Computed values

Calculations on eta-Ti4Ni2O with vdW-DF-cx yield a unit cell volume (112 atoms) of 1406 Å³.
Calculations on Zr2Ti2PbSb (I4mm, tetragonal) with HSE06 yield a volume of the conventional unit cell (Z = 2) of 250.1 Å³ and a volume per atom of 20.84 Å³.